First-principles data

According to r2SCAN+rVV10, BaPd2Sb2 [I4/mmm] has a resistivity–mean free path product along the worst axis of 17.8 ×10⁻¹⁶ Ω m².
Experimentally, Ca2GeO4 (cunyite, Pnma) has a thermal conductivity of 0.03 W/(cm K), or 3 W/(m K) (298 K, Cr4+-doped laser crystal). According to DFT (r2SCAN), Ca2GeO4 [P21/c] (at 300 K) has a κph of 2.2 W/m-K, a lattice thermal conductivity without isotope scattering of 2.2 W/m-K, a lattice thermal conductivity at a grain size of 100 nm of 2.0 W/m-K, a thermal diffusivity due to phonons of 0.89 mm²/s, an isochoric heat capacity Cv of 2.48 MJ/(m³ K) and a mode-heat-capacity-weighted average anharmonic linewidth as a percentage of frequency of 3.9.
According to r2SCAN+rVV10, (NH4)2Cu2P6O18·8H2O [P-1] has a H–O nearest-neighbor distance of 0.97 Å, a N–H nearest-neighbor distance of 1.02 Å, a P–O nearest-neighbor distance of 1.49 Å and a Cu–O nearest-neighbor distance of 1.92 Å.
According to HSE06+SOC, MgSc2HfN4 [P2/m] has a Seebeck coefficient S of the undoped material in its most conductive direction at 600 K of -444 μV K⁻¹, a Seebeck coefficient S of the undoped material in its most conductive direction at 900 K of -327 μV K⁻¹, an undoped Seebeck coefficient along the second-best conducting direction at 600 K of -455 μV K⁻¹, an undoped Seebeck coefficient along the second-best conducting direction at 900 K of -331 μV K⁻¹, an intrinsic thermopower along the third most conductive direction at 600 K of 608 μV K⁻¹ and an intrinsic thermopower along the third most conductive direction at 900 K of 477 μV K⁻¹.
At the r2SCAN+rVV10 shifted to the HSE06 gap level, CsKSrI4 [I4mm] shows a direct absorption edge (α = 1 μm⁻¹) of 4.66 eV, a computed onset–gap separation (E_onset − E_gap) of 0.19 eV, a direct absorption edge (α = 10 μm⁻¹) of 5.38 eV, a direct-transition absorption coefficient α(589 nm) of 0.00 per μm and a theoretical maximum power conversion efficiency of a 0.5 μm thick solar cell from direct absorption of 0.0 %.
At the r2SCAN+rVV10 level, SrSb2F12 [C2] (remark: has imaginary modes) shows a lowest phonon frequency ω_min (imaginary shown as negative) of -21 cm-1, a max. phonon frequency of 720 cm-1 and a highest Γ-point LO phonon wavenumber of 719 cm-1.
At the DFT (r2SCAN) level, HfAuSi [Cmcm] shows a computed Eg of 0.00 eV.
According to DFT (r2SCAN), BaSr5Zn4 [P4/mmm] has a spontaneous magnetization of 0.010 T and a P(EF) of 7 %.
According to vdW-DF-C09, molybdenum mononitride (MoN) [P6_3/mmc] (pressurized to 3 GPa) has an average DOS within approximately ±0.2 eV of the Fermi level of 0.385 states/eV per atom.
According to DFT (r2SCAN), Cu2MgZrS4 [I-4] has a computed Eg of 1.64 eV.
At the DFT (r2SCAN) level, Hf3ZrAs4 [P3m1] shows a hyperbolic spectral bandwidth Δ(ħω) of 0.00 eV and an interband ε2 averaged over 800–2500 nm of 36.
At the DFT (r2SCAN) level, LaNi2P4 [I4/mmm] shows an interband ε2 averaged over 800–2500 nm of 19.
According to DFT (PBEsol), a (010) slab of RuBiAs [P2_1/c] (12.9 Å thick film) has an average DOS within approximately ±0.2 eV of the Fermi level of 0.545 states/eV per atom.
According to DFT (r2SCAN), Mo2Sn2C [P63/mmc] has a computed Eg of 0.00 eV.
At the DFT (r2SCAN) level, silver(II) disulfate (AgS2O7) [P-1] (absolute temperature 300 K) shows a median vg (heat carriers, lowest-κ direction) of 1.2 km/s.
At the r2SCAN with HSE06 band edges level, C_O in monoclinic zirconia [P2_1/c] (Wyckoff position 4e (0.43, 0.17, 0.66), at the chemical potential limit most favorable to the defect) (remark: further charges may be stable) shows a defect formation energy ΔHD,q (q = -2, EF = EV) of 10.96 eV.
According to hybrid DFT (HSE06), KBC5 [P-6m2] has a volume per atom of 12.7 A^3/atom.
According to DFT (r2SCAN), BaAl(BO3)F2 [P-62c] has a single-axis rms displacement u_rms (Ba, 298 K) of 0.088 Å, a single-axis rms displacement u_rms (Al, 298 K) of 0.076 Å, a single-axis rms displacement u_rms (B, 298 K) of 0.078 Å, a single-axis rms displacement u_rms (O, 298 K) of 0.092 Å and a single-axis rms displacement u_rms (F, 298 K) of 0.111 Å.
According to hybrid DFT (HSE06), amorphous Ge30As16S54 (remark: a learned potential made the glass) has a computed band gap (tail states excluded) of 2.487 eV.
At the MS-PBEl level, NbIrCoCu [F-43m] shows a volume per atom of 13.4 A^3/atom.
According to DFT (r2SCAN), ScNi4As2 [P4_2/mnm] has a magnetization M of 0.00 Bohr magnetons per atom.
At the DFT (r2SCAN) level, CaTiV2O8 [I-4m2] (remark: without LO-TO splitting) shows a maximum zone-center phonon frequency (no LO-TO splitting) of 938 cm-1.
At the r2SCAN with HSE06 band edges level, interstitial Ge in Sr5Ge2N6 [C2/c] (remark: further charges may be stable) shows a (+2/+4) defect level above the top of the valence band of 0.85 eV, a (+2/+4) defect level below the bottom of the conduction band of 1.66 eV, a (0/+2) defect level above the top of the valence band of 1.72 eV, a (0/+2) defect level below the bottom of the conduction band of 0.79 eV, a (-1/0) defect level above the top of the valence band of 1.94 eV and a (-1/0) defect level below the bottom of the conduction band of 0.57 eV.
At the r2SCAN+rVV10 level, a (100) slab of C15H16AgN3O3S [P-1] (outermost layer H (out of CH3S), subsurface half a layer of H, C, half a layer of H, CH2S (out of CH3S) and C) shows a Δz of surface H (positive away from the slab center) of 0.05 Å.
According to r2SCAN+rVV10, AuGeTe [Pca2_1] has an incompressibility of 82 GPa.
At the DFT (r2SCAN) level, LaPtAl [P-62m] shows an interband ε2 averaged over 800–2500 nm of 35.
At the r2SCAN+SOC level, free carriers (electrons) in Ag2MgSnS4 [P-42m] (remark: The undoped crystal's own electrons and holes change the coefficient by 10 μV/K or more up to 10¹⁸ per cm³ at 900 K, and the second set's often at heavier doping and lower temperature too. Those values hang on the gap, and on giving electrons and holes the same relaxation time. r2SCAN usually makes a gap too narrow. HSE06 gives these bands a gap of 1.58 eV) shows a S at carrier concentration 1e+18 cm⁻³ and T = 300 K of -307 μV K⁻¹, a S at carrier concentration 1e+19 cm⁻³ and T = 300 K of -144 μV K⁻¹ and a S at carrier concentration 1e+20 cm⁻³ and T = 300 K of -60 μV K⁻¹.
At the DFT (r2SCAN) level, Ba3RuN3 [P6_3/m] shows a number of electrons outside the atoms per formula unit of 0.17.
According to DFT (r2SCAN), BiB3S6 [P1] has an effective hole mass along a direction 24° from the a axis of 0.92 m₀, a hole effective mass at 14° from [10−1] of 1.4 m₀ and a hole effective mass mh* at 11° from the b* axis of 2.0 m₀.
At the hybrid DFT (HSE06) level, Zr migration by the interstitial mechanism in ZnSe [F-43m] (zinc-blende, charge +2, unpaired electrons: 2) (remark: The search reached its limit of time before it had tried every likely hop, so a lower path is likelier than usual; If the spin changes on the way, to 0 unpaired electrons, the barrier in r2SCAN could be as low as 0.74 eV; If the spin changes on the way, to 0 unpaired electrons, the barrier in HSE06 could be as low as 0.90 eV) shows an E_mig for 3D diffusion of 1.47 eV.
At the DFT (r2SCAN) level, Y3AuS6 [P-1] shows a density of states effective mass for electrons of 1.4 m₀, an effective density of states at the conduction band edge at 300 K of 4.1e+19 cm^-3, an energy separation between the two lowest conduction bands of 2.08 eV, an effective mass (holes) of 0.80 m₀, a density-of-states mass md* for holes of 2.5 m₀ and an effective DOS Nv (T = 300 K) of 1e+20 cm^-3.
According to DFT (r2SCAN), Y2PtGe2 [P4/mbm] has a Ge–Ge nearest-neighbor distance of 2.60 Å, a Pt–Ge nearest-neighbor distance of 2.60 Å and an Y–Ge nearest-neighbor distance of 2.88 Å.